Calculated properties

r²SCAN run on F6KRh (11-20) surface (R-3m, rhombohedral), slab thickness = 3.8 Å finished: largest local magnetic moment (spin contribution) = 1.278 Bohr magnetons
vdW-DF-cx run on IrMn2O4 (P2/m, monoclinic) finished: largest local magnetic moment (spin contribution) = 4.401 Bohr magnetons
MVS run on MgMnSe2 (P4/mmm, tetragonal), superlattice with 3/3 periodicity (remark: not the ground state) finished: largest local magnetic moment (spin contribution) = 4.511 Bohr magnetons
GGA-PBEsol run on MnHgC4N4S4 (I-4) finished: largest local magnetic moment (spin contribution) = 3.852 Bohr magnetons
TASK run on P2S6V (R3, rhombohedral), two-dimensional crystal, 1L finished: largest local magnetic moment (spin contribution) = 1.637 Bohr magnetons
r2SCAN+rVV10 run on O7Ti2V2 (C2/m, monoclinic) finished: largest local magnetic moment (spin contribution) = 1.626 Bohr magnetons
HSE run on Bi2EuK3S6 (C2/m, monoclinic) finished: largest local magnetic moment (spin contribution) = 6.126 Bohr magnetons
TASK run on Rb2N3I (P4/mbm), Te substituting for I, 1 in 8 (remark: doubtful: differences from other cells or methods may come from unequal k-meshes, smearings or other settings) finished: largest local magnetic moment (spin contribution) = 0.473 Bohr magnetons
PBEsol+SOC run on Ba3BiO9Rh2 (P-3m1, trigonal) finished: largest local magnetic moment (spin contribution) = 0.842 Bohr magnetons, magnitude of the largest atomic orbital magnetic moment = 0.061 Bohr magnetons
r2SCAN+rVV10 run on CrCuS3Sr (P21/m, monoclinic) finished: largest local magnetic moment (spin contribution) = 2.884 Bohr magnetons
r²SCAN run on CoCuNiO4 (Imma, orthorhombic), neutral vacancy on the Co sublattice, supercell of 28 atoms finished: largest local magnetic moment (spin contribution) = 0.500 Bohr magnetons
HSE run on Br6KOs (R-3m, rhombohedral), at 1 gigapascals finished: largest local magnetic moment (spin contribution) = 2.206 Bohr magnetons